Computed values

Task: estimate the PBE+U result for Rh<sub>2</sub>Bi<sub>2</sub>Mn<sub>2</sub>O<sub>9</sub> [Pbam] (remark: another spin order may be lower).
Answer: total spin moment 9.96 μB/formula unit

Task: estimate the r²SCAN result for LaMn4Sn6 [I-42m].
Answer: total spin moment 0.00 μB/formula unit

Task: estimate the r²SCAN+rVV10 result for ThPo [P-6m2].
Answer: total spin moment 0.00 μB/formula unit

Task: estimate the r²SCAN result for CuNi<sub>2</sub>MgLi<sub>2</sub>As<sub>3</sub> [Amm2].
Answer: total spin moment 0.00 μB/formula unit

Task: estimate the HSE06 result for ZnMn2TaON3 [Cm].
Answer: total spin moment 0.00 μB/formula unit

Q: What does revTPSS give for NiPt<sub>3</sub>MnFe<sub>3</sub> [P2/m] (remark: another spin order may be lower)?
A: The total spin moment is 14.05 μB/formula unit.

Task: estimate the r²SCAN+U result for calcium hexafluorotitanate [R-3].
Answer: total spin moment 0.00 μB/formula unit

Q: What does AM05 give for Fe<sub>4</sub>RuTa [F-43m]?
A: The total spin moment is 5.86 μB/formula unit.